Simulation summary

r2SCAN with HSE06 band edges gives O-site F in alpha-quartz germanium dioxide in P3_121 a (+/-) charge transition level above the VBM of 4.07 eV and a (+/-) charge transition level below the CBM of 1.39 eV.
r2SCAN+rVV10 gives Sn8Sb3 in R-3m a calculated E_gap of 0.00 eV.